Calculated properties

GGA-PBEsol predicts that a neutral Ga vacancy in Sc8AgGa2 in C2/m (33-atom cell) has a density of electronic states g(E) within roughly 0.4 eV on either side of the Fermi level of 1.301 states/eV per atom. r²SCAN gives Sc2CuSi3 in Fmmm a volume per atom of 16.4 Å³/atom. HSE gives Rb3PrPm2Te6 in C2/m, #12 (remark: 4f levels left out) a calculated lowest direct bandgap of 2.47 eV, a bandgap calculated with spin–orbit coupling (SOC) of 1.62 eV and a calculated minimum direct band gap with spin-orbit coupling of 2.35 eV. r²SCAN+rVV10 shifted to the HSE06 gap predicts that B2Cl4 (tetrachlorodiborane(4)) in Pbca, #61 has a refractive index n along [100] at λ = 589 nm of 1.72, a real part of the refractive index for E ∥ b at 589 nm of 1.75 and an index of refraction along c at a wavelength of 589 nm of 1.88. PBEsol+DMFT predicts that YMn2O6 in P-31m, #162 has a largest persistent d-electron local moment in the paramagnet of 2.373 μB and a max. instantaneous d moment of 2.752 μB. r²SCAN gives Sr2CoScPO3 in P4/nmm, #129 a vibrational free energy F_vib at T = 50 K of 50 meV atom⁻¹, a vibrational free energy F_vib at T = 100 K of 48 meV atom⁻¹, a vibrational free energy F_vib at T = 200 K of 35 meV atom⁻¹, a vibrational free energy F_vib at T = 298 K of 13 meV atom⁻¹, a vibrational free energy F_vib at T = 600 K of -93 meV atom⁻¹ and a vibrational free energy F_vib at T = 1000 K of -291 meV atom⁻¹. r²SCAN+rVV10 predicts that Cs3Tb2Br9 in R-3c (remark: 4f levels left out) has an energy above hull (E_hull) of 0.0 meV atom⁻¹ and a density of 4.71 g/cm3. DD-RSH-CAM predicts that YScO3 (yttrium orthoscandate) in Imma, #74 has a calculated band-gap energy of 6.43 eV. Experimentally, YScO3 (phase not stated) has a band gap of 5.8 eV (film, co-sputtered on Ge). r²SCAN+rVV10 gives P-3m1 SrZn2As2(10-11) on P63mc GaN(10-10) a work per unit area to separate the interface into two free surfaces of 1.13 J m⁻², a minimum atom–atom distance between film and substrate of 1.96 Å and an interface dipole (ID) of -0.66 eV. r²SCAN gives MgLu2GeO6 in R3, #146 a lowest optical phonon frequency at Γ (imaginary shown as negative) of 124.7 cm⁻¹, a relative permittivity ε_r (electronic contribution, averaged over directions) of 3.849, a direction-averaged n(0) of 1.962 and a birefringence n_∥ − n_⊥ relative to the optic axis of -0.043. GGA-PBEsol gives the (001) surface of CdAs2 (cadmium diarsenide) in P21/c, #14 (12.3-Å-thick slab) a surface electron affinity (EA) of 4.72 eV. the study of a defect (r²SCAN, against HSE06's band edges, with one trapped carrier's self-interaction removed) predicts that a Be dopant on a B site (Be_B) in CuBC4N4 (copper(I) tetracyanoborate) in P-43m, #215 has a defect formation energy for a midgap Fermi level, minimized over the allowed atomic chemical potentials of -0.05 eV.